First-principles data

Formula, Symmetry, Method, Average electron effective mass [m₀]
Sr3MoN4, Pbca, DFT (r2SCAN), 1.30